First-principles data

We ran r2SCAN on Y2MnFe3Ge4 (space group C222, orthorhombic) (remark: doubtful: it includes the strain energy of another functional's geometry) and found that its energy of mixing from YMn2Ge2 and YFe2Ge2 in the I4/mmm structure is -37.20 meV/atom.